DFT results

Task: estimate the r²SCAN+rVV10 shifted to the HSE06 gap result for C15H14BrN3O4 in P21.
Answer: photon energy at which the direct absorption coefficient reaches 1 μm⁻¹ 3.36 eV, computed onset–gap separation (E_onset − E_gap) 0.01 eV, photon energy at which the direct absorption coefficient reaches 10 μm⁻¹ 3.43 eV, absorption coefficient at 589 nm from direct transitions 0.00 per μm and maximum theoretical PV efficiency for a 0.5-micrometer-thick absorber (direct absorption only) 1.5 %

Task: estimate the DD-RSH-CAM result for As vacancy in Mg2SnSiAs4 in I-4 (remark: further charges may be stable).
Answer: (+/3+) defect level above the top of the valence band 0.08 eV, (+/3+) defect level below the bottom of the conduction band 1.99 eV, (0/+) defect level above the top of the valence band 0.97 eV, (0/+) defect level below the bottom of the conduction band 1.10 eV, (-/0) defect level above the top of the valence band 1.24 eV and (-/0) defect level below the bottom of the conduction band 0.83 eV

Task: estimate the r²SCAN-L result for HfTa in Pm-3m, No. 221 (under biaxial strain of -0.75% in the (001) plane).
Answer: near-Fermi-level density of states (DOS, window half-width ≈ 0.2 eV) 1.894 states/eV per atom, average band velocity magnitude at EF 4.126 10⁵ m/s, E_strain -2.095 meV atom⁻¹ and average in-plane stress (σxx + σyy)/2 (tensile > 0) 0.707 GPa

Task: estimate the r²SCAN result for KSrPb2Hf2TiTaS12 in Pm, No. 6.
Answer: heat of formation -1.47 eV atom⁻¹

Q: What does HSE06 give for CsIrNbO6 in Imma, No. 74?
A: The computed energy band gap is 1.37 eV.

Task: estimate the r²SCAN+U result for Na2MoF5 in C2/c, No. 15.
Answer: valence band effective density of states Nv at 300 K 9.1e+20 cm⁻³ and energy separation to the next valence band of the same spin 0.00 eV

Task: estimate the r²SCAN+rVV10 result for Hg3ZrSe2Cl6 in P21/c, No. 14.
Answer: electron effective mass parallel to the layers 1.0 mₑ, electron DOS effective mass 1.9 mₑ, effective density of states in the conduction band at 300 K 6.6e+19 cm⁻³, ΔE to next CB 0.00 eV, mh 2.7 mₑ and effective mass of holes within the layers 5.7 mₑ

Task: estimate the the study of a defect (r²SCAN, against HSE06's band edges, with one trapped carrier's self-interaction removed) result for C on N's site in BN in F-43m.
Answer: defect formation enthalpy at mid-gap EF under the growth conditions most favourable to the defect 0.73 eV

Task: estimate the r²SCAN result for Sc6PTe3Se2(10-1) surface in C2/m, No. 12 (Sc termination above 2 Sc).
Answer: direction-averaged surface stress (tensile positive) 1.8 N/m

Q: What does r²SCAN+U give for InVBr2F in P4/mmm, No. 123?
A: The mean Bader charge on indium atoms is 0.76 e, the mean Bader charge on vanadium atoms is 1.50 e, the mean Bader charge on bromine atoms is -0.72 e and the mean Bader charge on fluorine atoms is -0.83 e.

Task: estimate the PBEsol + spin-orbit coupling result for PtGe2 in Pnnm, No. 58.
Answer: free-carrier plasma frequency 3.9 eV, rms electron speed at EF 0.57 ×10⁶ m/s, total density of states at EF (spin up + spin down) 0.32 per eV per atom, Eliashberg coupling constant λ 0.38, electron–phonon transport coupling constant λtr 0.37 and phonon energy at 50% of the integrated transport EPC strength λtr 13 meV

Task: estimate the r²SCAN+U+rVV10 result for SrPbMn2Cl8 in I-4m2, No. 119.
Answer: average volume per atom 29.6 A^3/atom

Task: estimate the r²SCAN result for ScRu3B2 in P6/mmm, No. 191.
Answer: average volume per atom 12.6 A^3/atom

Task: estimate the r²SCAN+rVV10 with HSE06 band edges result for the point defect V_{Te} in Cd4TeSe3 in Pmm2, No. 25 (growth conditions giving the lowest defect formation energy) (remark: further charges may be stable).
Answer: energy of defect formation with the Fermi level at the gap centre 1.41 eV

Q: What does r²SCAN give for Ca4CoNi2C5 in C2/m, No. 12?
A: The shear modulus μ is 32.8 GPa, the modulus of elasticity is 87.1 GPa, the Poisson's coefficient ν is 0.33, the density is 3.52 g/cm3, the bulk modulus (K) is 81.9 GPa and the universal elastic anisotropy (AU) is 4.1.

Q: What does PBE0 give for the Ba_{Hf}-Zr_{Hf} associate in monoclinic HfO2 in P21/c, No. 14?
A: The binding energy for Ba_{Hf}^{2-} + Zr_{Hf}^{0} -> (Ba_{Hf}-Zr_{Hf})^{2-} (positive if bound) is 0.04 eV.

Q: What does r²SCAN + spin-orbit coupling give for LiYbAlCl6 in P-31c, No. 163?
A: The Eg (r2SCAN+SOC) is 0.58 eV.

Task: estimate the r²SCAN result for Y6C3Se2S in C2/m, No. 12.
Answer: average volume per atom 19.8 A^3/atom

Q: What does r²SCAN give for Pd2Zn3Al2 in C2/m, No. 12?
A: The average volume per atom is 14.1 A^3/atom.

Q: What does PBEsol give for Zr2VAl3(11-20) surface in R-3m, No. 166?
A: The surface formation energy is 2.00 J/m^2.

Q: What does r²SCAN give for MgTiIrGa in F-43m?
A: The largest linear electro-optic coefficient is 0.84 pm/V, the maximum electro-optic figure of merit n³r is 71.4 pm/V, the largest electro-optic n³r normalised to the permittivity along the field is 2.01 pm/V and the refractive index (RI) is 4.402.

Q: What does r²SCAN+rVV10 give for KTlSiS3 in C2/m, No. 12?
A: The ΔE_hull is 0.0 meV atom⁻¹, the energy of cohesion is 3.89 eV atom⁻¹, the density is 3.85 g/cm3 and the formation energy per atom including spin-orbit coupling is -0.976 eV atom⁻¹.

Task: estimate the r²SCAN+rVV10 result for a film of YGe(010) (Cmcm) on BaB2Se6(001) (Cmce).
Answer: shortest interfacial contact distance 2.76 Å and potential step due to the interface dipole -1.52 eV

Q: What does PBEsol give for MgZn2O3 in P3m1 (remark: doubtful)?
A: The εs is 8.4.

Task: estimate the r²SCAN result for AcMg2Au in Cmcm, No. 63.
Answer: reflectivity for light of wavelength 450 nm 61 %, reflectivity for light of wavelength 550 nm 67 %, reflectivity for light of wavelength 633 nm 62 % and reflectivity for light of wavelength 650 nm 61 %

Task: estimate the r²SCAN result for WCo2B4 in Immm.
Answer: heat of formation -0.28 eV atom⁻¹

Task: estimate the r²SCAN with HSE06 band edges result for the point defect N_{O} in La2Zr2O7 in Fd-3m, No. 227 (48f site at (0.42, 0.12, 0.12), most favorable growth conditions for the defect).
Answer: energy of defect formation with the Fermi level at the gap centre 1.30 eV

Task: estimate the r²SCAN result for LaAs2P3 in P21/m, No. 11.
Answer: average volume per atom 22.5 A^3/atom

Q: What does r²SCAN give for shandite Ni3Sn2S2?
A: The ωp (E ∥ a) is 3.7 eV and the Drude plasma energy ħω_p in the c direction is 2.4 eV.

Task: estimate the r²SCAN+rVV10 shifted to the HSE06 gap result for Cu(SCN)2 in P-1, No. 2.
Answer: RI (long-wavelength limit) 2.24, high-frequency relative permittivity 5.02, refractive index at 589 nm 2.73, birefringence in the long-wavelength limit 1.093, birefringence (λ = 589 nm) 1.986 and photon energy at which the direct absorption coefficient reaches 1 μm⁻¹ 2.29 eV

Task: estimate the r²SCAN result for Er2ZrNi2 in R-3.
Answer: density 8.93 g/cm3, E_hull (compound itself excluded from the hull) 45 meV atom⁻¹ and Fermi-level density of states 1.05 per eV per atom

Q: What does r²SCAN give for Y3MgRu2 in P4/mmm, No. 123?
A: The shear modulus μ is 34.3 GPa, the modulus of elasticity is 88.2 GPa, the Poisson's coefficient ν is 0.28, the density is 6.04 g/cm3, the bulk modulus (K) is 64.7 GPa and the universal elastic anisotropy (AU) is 0.61.